Simulation summary

MgCdGe2As4 (space group I-4), temperature: 300 / derived from AMSET without the carriers' screening of phonons (r²SCAN's bands fitted to HSE06's, with spin-orbit coupling), and from the phonons' Boltzmann equation (r²SCAN) / dimensionless figure of merit at 900 K, optimised over electron concentration, with the phonon thermal conductivity scaled from 300 K: 0.369